Calculated properties

r2SCAN+U shifted to the HSE06 gap run on strontium cobalt tungstate (P1̄, #2) finished: E_onset (direct absorption, α = 1/μm) = 3.56 eV, calculated offset of the absorption onset above the band gap = 0.37 eV, E_onset (direct absorption, α = 10/μm) = 4.00 eV, absorption coefficient at 589 nm from direct transitions = 0.00 per μm, theoretical maximum power conversion efficiency of a 0.5 μm thick solar cell from direct absorption = 0.9 %
r²SCAN run on LaRh₃Sn₂ intermetallic (Imma, #74) finished: lanthanum 5d density of states at the Fermi energy per eV per lanthanum atom = 0.32, lanthanum 4f density of states at the Fermi energy per eV per lanthanum atom = 0.019, rhodium 4d density of states at the Fermi energy per eV per rhodium atom = 0.12, tin 5s density of states at the Fermi energy per eV per tin atom = 0.013, tin 5p density of states at the Fermi energy per eV per tin atom = 0.11
r²SCAN run on hafnium gallium nitride Hf₃GaN (Cmcm, #63) finished: K_0 = 170 GPa
r²SCAN run on CaYPd₄In₂ intermetallic (P6̄m2, #187), (101̄1)-oriented surface, In termination above Y finished: WF = 3.43 eV
WC run on TaCu₃ intermetallic (Pm3̄m, #221), with the lattice vectors of VCu₃ (remark: without LO-TO splitting) finished: maximum zone-center phonon frequency (no LO-TO splitting) = 231 1/cm
r²SCAN run on barium niobium oxide BaNb₈O₁₄ (Pbam, #55) finished: calculated bandgap energy = 0.33 eV
r²SCAN run on LuFe₆Ga₆ intermetallic (Immm, #71) finished: DOS at E_F = 0.39 per eV per atom
GGA-PBEsol run on Sm₂Au₂In intermetallic (Cmmm, #65) finished: DOS within ~0.2 eV of E_F = 4.062 states/eV per atom, DOS spin polarization near E_F = 86.96 %, maximum spin magnetic moment on a single atom = 5.461 μ_B